PBEsol+DMFT predicts that Ba₂CoIn (No. 160) has a Sommerfeld coefficient γ of 12.788 mJ/(mol K²).
DFT (r2SCAN) gives Y₃Mg₂Ag (No. 123) a formation energy relative to the convex hull of 6 meV/atom, a cohesive energy per atom of 3.29 eV per atom, a density of states at the Fermi level of 0.79 per eV per atom, a γ_bare of 11.10 mJ/(mol K²) and a theoretical density of 4.45 g cm⁻³.
DFT (r2SCAN) gives Ba₃MgPtO₆ (No. 167) a phonon entropy at 50 K of 23 J/(mol K), a phonon entropy at 100 K of 79 J/(mol K), a phonon entropy at 200 K of 186 J/(mol K), a phonon entropy at 298 K of 271 J/(mol K), a phonon entropy at 600 K of 444 J/(mol K) and a phonon entropy at 1000 K of 580 J/(mol K).
DFT (r2SCAN) predicts that Mg₃PtIn (No. 59) has a formation energy relative to the convex hull of 50 meV/atom, a cohesive energy per atom of 3.12 eV per atom, a density of states at the Fermi level of 0.33 per eV per atom, a γ_bare of 3.90 mJ/(mol K²), a theoretical density of 6.23 g cm⁻³ and a formation enthalpy with spin-orbit coupling of -0.468 eV per atom.
DFT (r2SCAN) gives Mg6AuZn5 (P2/m) a formation energy relative to the convex hull of 79 meV/atom, a cohesive energy per atom of 1.92 eV per atom, a density of states at the Fermi level of 0.27 per eV per atom, a γ_bare of 7.8 mJ/(mol K²), a theoretical density of 5.35 g cm⁻³ and a formation enthalpy with spin-orbit coupling of -0.172 eV per atom.
DFT (r2SCAN) gives La₂Au₅Al₈Si₂ (No. 65) a formation energy relative to the convex hull of 1 meV/atom, a cohesive energy per atom of 4.38 eV per atom, a density of states at the Fermi level of 0.35 per eV per atom, a γ_bare of 14.1 mJ/(mol K²), a theoretical density of 7.69 g cm⁻³ and a formation enthalpy with spin-orbit coupling of -0.705 eV per atom.
PET-OMAD-S (machine-learned potential) predicts that CdBe₂S₃ (No. 119) has a wavenumber of the lowest-lying optical phonon at the Brillouin zone centre (negative if imaginary) of 85.62 cm⁻¹, an isotropically averaged linear thermal expansion coefficient (TEC) at 300 K of 6.424 ppm/°C, a macroscopic Grüneisen parameter at 300 K of 0.781, a C_p at 300 K of 121.56 J/(mol K) and a standard entropy at 298.15 K of 134.04 J/(mol K).
DFT (r2SCAN) gives Y2Ag2Al3 (C2/m) a formation energy relative to the convex hull of 52 meV/atom, a cohesive energy per atom of 3.96 eV per atom, a density of states at the Fermi level of 0.38 per eV per atom, a γ_bare of 6.30 mJ/(mol K²) and a theoretical density of 5.49 g cm⁻³.
r2SCAN+rVV10 gives ZrTeSe₂ (No. 11) a formation energy relative to the convex hull of 46 meV/atom, a cohesive energy per atom of 4.60 eV per atom, a density of states at the Fermi level of 0.05 per eV per atom, a γ_bare of 0.44 mJ/(mol K²), a theoretical density of 6.08 g cm⁻³ and a formation enthalpy with spin-orbit coupling of -1.130 eV per atom.
r2SCAN, harmonic, at constant volume predicts that Al₃O₃(PO₄) (No. 160) has a lattice specific heat at 298 K in the harmonic approximation (r2SCAN) of 169 J/(mol K).
PBEsol+DMFT predicts that a sheet of FeCoTe₄ (No. 10) (2-layer slab) has a Sommerfeld coefficient γ of 45.606 mJ/(mol K²).
r2SCAN+rVV10 predicts that Ce₂Sm₂C₂Br₂Cl₃ (No. 12) has a formation energy relative to the convex hull of 5 meV/atom, a density of states at the Fermi level of 0.19 per eV per atom, a γ_bare of 5.1 mJ/(mol K²), a theoretical density of 5.24 g cm⁻³ and a total magnetic moment without the Sm 4f contribution of 2.1 μB per formula unit.
a learned potential, harmonic, on a structure that the potential relaxed and DFT didn't predicts that Ta₃Cu₂ (No. 139) has an upper-to-lower edge frequency ratio of the lowest phonon band gap (machine-learning potential, 1 if no gap) of 1, a ZPE (MLIP) of 27.1 meV/atom and a MLIP vibrational entropy S_vib at 298 K of 178.5 J/(mol K).
PBEsol+DMFT gives CaTi₂In₄ (No. 139) a Sommerfeld coefficient γ of 21.385 mJ/(mol K²).
DFT (r2SCAN) predicts that MgAg₄In (No. 12) has a formation energy relative to the convex hull of 7 meV/atom, a cohesive energy per atom of 2.70 eV per atom, a density of states at the Fermi level of 0.25 per eV per atom, a γ_bare of 3.60 mJ/(mol K²) and a theoretical density of 8.68 g cm⁻³.
DFT (r2SCAN) gives ScAl₈ (No. 139) a formation energy relative to the convex hull of 100 meV/atom, a cohesive energy per atom of 3.75 eV per atom, a density of states at the Fermi level of 0.43 per eV per atom, a γ_bare of 9.18 mJ/(mol K²) and a theoretical density of 2.88 g cm⁻³.
DFT (r2SCAN) predicts that TiAlC glass (atomic ratio Ti:Al:C = 40:35:25) (remark: a learned potential made the glass) has a density of states at the Fermi level of 0.50 per eV per atom and a bare linear-in-T coefficient of the electronic specific heat of 1.4 ×10⁻⁴ k_B/K per atom.
PBEsol+DMFT predicts that the (001) surface of V4SiSe8 (F-43m) (5.0 Å film) has a Sommerfeld coefficient γ of 126.01 mJ/(mol K²).
PBEsol+DMFT gives TaVSi₂As₂ (No. 99) (+1.2% (110) biaxial strain) a Sommerfeld coefficient γ of 4.830 mJ/(mol K²).
DFT (r2SCAN) gives DyCuS₂ (No. 62) an isochoric heat capacity C_V at T = 50 K of 32.4 J/(mol K), an isochoric heat capacity C_V at T = 100 K of 60.8 J/(mol K), an isochoric heat capacity C_V at T = 200 K of 85.6 J/(mol K), an isochoric heat capacity C_V at T = 298 K of 92.8 J/(mol K), an isochoric heat capacity C_V at T = 600 K of 98.0 J/(mol K) and an isochoric heat capacity C_V at T = 1000 K of 99.2 J/(mol K).
DFT (r2SCAN) gives AgSnF₆ (No. 2) an isochoric heat capacity C_V at T = 50 K of 45.6 J/(mol K), an isochoric heat capacity C_V at T = 100 K of 94.4 J/(mol K), an isochoric heat capacity C_V at T = 200 K of 146.4 J/(mol K), an isochoric heat capacity C_V at T = 298 K of 169.6 J/(mol K), an isochoric heat capacity C_V at T = 600 K of 190.4 J/(mol K) and an isochoric heat capacity C_V at T = 1000 K of 196.0 J/(mol K).
DFT (r2SCAN) predicts that Sc2PdZn6 (C2/m) has a formation energy relative to the convex hull of 57 meV/atom, a cohesive energy per atom of 2.71 eV per atom, a density of states at the Fermi level of 0.44 per eV per atom, a γ_bare of 9.36 mJ/(mol K²) and a theoretical density of 6.72 g cm⁻³.
DFT (r2SCAN) gives Ag₅Ga₇ (No. 12) a formation energy relative to the convex hull of 123 meV/atom, a cohesive energy per atom of 2.74 eV per atom, a density of states at the Fermi level of 0.31 per eV per atom, a γ_bare of 8.9 mJ/(mol K²) and a theoretical density of 7.78 g cm⁻³.
DFT (r2SCAN) predicts that YbNi₄Ga (No. 65) has a cohesive energy per atom of 4.30 eV per atom, a density of states at the Fermi level of 1.18 per eV per atom, a γ_bare of 16.68 mJ/(mol K²), a theoretical density of 9.67 g cm⁻³ and a formation enthalpy with spin-orbit coupling of -0.406 eV per atom.
DFT (r2SCAN) gives PaU3S4 (R-3m) a formation energy relative to the convex hull of 0.0 meV/atom, a cohesive energy per atom of 6.09 eV per atom, a density of states at the Fermi level of 0.81 per eV per atom, a γ_bare of 15.20 mJ/(mol K²), a theoretical density of 10.41 g cm⁻³ and a formation enthalpy with spin-orbit coupling of -1.760 eV per atom.
DFT (r2SCAN) gives L12 titanium trialuminide (TiAl3) a formation energy relative to the convex hull of 33 meV/atom, a cohesive energy per atom of 4.27 eV per atom, a density of states at the Fermi level of 0.55 per eV per atom, a γ_bare of 5.20 mJ/(mol K²) and a theoretical density of 3.45 g cm⁻³. In experiments on TiAl3 (I4/mmm), the density is 3.3 g/cm³.
DFT (r2SCAN) predicts that Ta₁₄Al (No. 136) has a formation energy relative to the convex hull of 31 meV/atom, a cohesive energy per atom of 7.70 eV per atom, a density of states at the Fermi level of 0.70 per eV per atom, a γ_bare of 24.8 mJ/(mol K²), a theoretical density of 15.59 g cm⁻³ and a formation enthalpy with spin-orbit coupling of -0.044 eV per atom.
PBEsol+DMFT predicts that the (110) surface plane of Zr₃Fe (No. 123) (film 9.0 angstroms in thickness) has a Sommerfeld coefficient γ of 13.900 mJ/(mol K²).
DFT (r2SCAN) gives Ca3Ir2Ga4 (C2/m) a formation energy relative to the convex hull of 52 meV/atom, a cohesive energy per atom of 4.18 eV per atom, a density of states at the Fermi level of 0.39 per eV per atom, a γ_bare of 8.37 mJ/(mol K²), a theoretical density of 6.94 g cm⁻³ and a formation enthalpy with spin-orbit coupling of -0.635 eV per atom.
DFT (r2SCAN) gives Li₈PbO₆ (octalithium plumbate) (No. 148) a phonon entropy at 50 K of 9 J/(mol K), a phonon entropy at 100 K of 42 J/(mol K), a phonon entropy at 200 K of 141 J/(mol K), a phonon entropy at 298 K of 238 J/(mol K), a phonon entropy at 600 K of 459 J/(mol K) and a phonon entropy at 1000 K of 640 J/(mol K).
DFT (r2SCAN) gives Y₄Ir₂Ag (No. 166) a formation energy relative to the convex hull of 18 meV/atom, a cohesive energy per atom of 5.49 eV per atom, a density of states at the Fermi level of 0.64 per eV per atom, a γ_bare of 10.50 mJ/(mol K²), a theoretical density of 8.61 g cm⁻³ and a formation enthalpy with spin-orbit coupling of -0.686 eV per atom.
r2SCAN, quasi-harmonic to first order, at constant pressure, with the electrons' part, if any predicts that ScAlTeO₆ (No. 149) has a r2SCAN isobaric heat capacity at 300 K of 157.5 J/(mol K).